First-principles data

hexagonal Ge2SiC (space group P-6m2, No. 187) | rev-vdW-DF2 | unit cell volume 80.46 Å³ | number of atoms in the cell 4
LuCrO3 (space group Pnma) | DFT (PBEsol) (remark: not the ground state) | unit cell volume 209.0 Å³ | number of formula units Z 4